Simulation summary

Ni3Fe [Pmmn], -2% biaxial strain in the (001) plane
functional: DFT-PBEsol
maximum first-shell bond length around nickel: 2.505 Å
strain perpendicular to the (001) plane: 1.770 %